{"formula": "KMnP", "sg": "P4/nmm", "xc": "DFT (PBEsol)", "net moment [μB per formula unit]": 0.00}
{"formula": "Co5Ru", "sg": "Cm", "xc": "DFT (r2SCAN)", "magnetic moment [μB per formula unit]": 9.50}
{"formula": "IrCo2PdGa4", "sg": "R-3m", "xc": "DFT (r2SCAN)", "remark": "another spin order may be lower", "magnetic moment [μB per formula unit]": 2.24}
{"formula": "K3LuMn2O7", "sg": "P6_3/mmc", "xc": "PBE+U", "remark": "another spin order may be lower", "total spin moment [μB/formula unit]": 6.01}
{"formula": "ScVTa2O8", "sg": "P2", "xc": "DFT (LDA)", "remark": "another spin order may be lower", "net moment per formula unit [μB]": 2.00}
{"formula": "B2 FeRh", "sg": "Pm-3m", "xc": "DFT (PBEsol)", "magnetic moment per formula unit [μB]": 0.00}
{"formula": "1T-VTe2", "sg": "P-3m1", "xc": "HSEsol", "remark": "other calculations of this phase find no net moment", "magnetic moment per formula unit [μB]": 1.34}
{"formula": "Zn2InAlSeS4", "sg": "R3m", "xc": "optB86b-vdW", "magnetic moment [μB per formula unit]": 0.00}
{"formula": "Na2Fe(SO4)2·4H2O", "sg": "P2_1/c", "xc": "r2SCAN+U", "magnetic moment [μB/formula unit]": 4.0}
{"formula": "Y2Sn", "sg": "Pnma", "xc": "DFT (r2SCAN)", "net magnetic moment [μB/formula unit]": 0.00}
{"formula": "RhCo2Pt2", "sg": "C2/m", "xc": "SCAN+rVV10", "remark": "another spin order may be lower", "total spin moment per formula unit [μB]": 5.20}
{"formula": "Pr3As2S", "sg": "Immm", "xc": "DFT (r2SCAN)", "remark": "4f moments left out", "total spin moment [μB per formula unit]": 0.00}
{"formula": "witherite (BaCO3)", "xc": "DFT (r2SCAN)", "total magnetic moment [μB/formula unit]": 0.00}
{"formula": "CaMn2F6", "sg": "P42/mnm", "xc": "r2SCAN+U", "magnetic moment per formula unit [μB]": 0.00}
{"formula": "MoS2", "sg": "P6_3/mmc", "xc": "DFT (r2SCAN)", "total spin moment [μB per formula unit]": 0.00}
{"formula": "CuBF4", "sg": "Pbca", "xc": "r2SCAN+rVV10", "net magnetic moment [μB/formula unit]": 0.00}